r²SCAN+rVV10 predicts that C22H42Si2 [P-1] has a 11 component of the elastic stiffness tensor in Voigt notation of 16.6 GPa, a 12 component of the elastic stiffness tensor in Voigt notation of 7.0 GPa, a 13 component of the elastic stiffness tensor in Voigt notation of 8.9 GPa, a 22 component of the elastic stiffness tensor in Voigt notation of 16.1 GPa, a 23 component of the elastic stiffness tensor in Voigt notation of 10.2 GPa and a 33 component of the elastic stiffness tensor in Voigt notation of 18.9 GPa. r2SCAN predicts that Fe$_{2}$Nd$_{2}$O$_{3}$Se$_{2}$ [I4/mmm] has a 11 component of the elastic stiffness tensor in Voigt notation of 196 GPa, a 12 component of the elastic stiffness tensor in Voigt notation of 81.8 GPa, a 13 component of the elastic stiffness tensor in Voigt notation of 56.8 GPa, a 33 component of the elastic stiffness tensor in Voigt notation of 94.2 GPa, a 44 component of the elastic stiffness tensor in Voigt notation of 40.6 GPa and a 66 component of the elastic stiffness tensor in Voigt notation of 65.9 GPa. r2SCAN predicts that ZnAgPS$_{4}$ [I$\bar{4}$] has a 16 component of the elastic stiffness tensor in Voigt notation of -1.2 GPa. r2SCAN gives ReCsOF$_{6}$ [P2$_{1}$/c] a 46 component of the elastic stiffness tensor in Voigt notation of 0.1 GPa.